Calculated properties

r2SCAN+U gives Bi2MnSnO6 (bismuth manganese tin oxide) [R3, no. 146] a calculated non-polar reference's band gap of 2.17 eV.